First-principles data

formula; theory; remark; separation work [J/m2]
BaZnF₄ (010) with a WN (10-12) overlayer; r2SCAN+rVV10; this method failed a lab check: work of separation; 0.94